First-principles data

Task: estimate the r2SCAN result for Ta₃AlB₈ (P6/mmm, #191).
Answer: bulk elastic modulus 265 GPa

Q: What does r2SCAN give for Nb4AlSb2 (I4/mcm)?
A: The bulk elastic modulus is 127 GPa.

Q: What does r2SCAN give for NbW₆Mo (P4/mmm, #123)?
A: The bulk elastic modulus is 295 GPa.

Task: estimate the r2SCAN result for Sr₃PtGa₃ (C2/m, #12).
Answer: bulk elastic modulus 42 GPa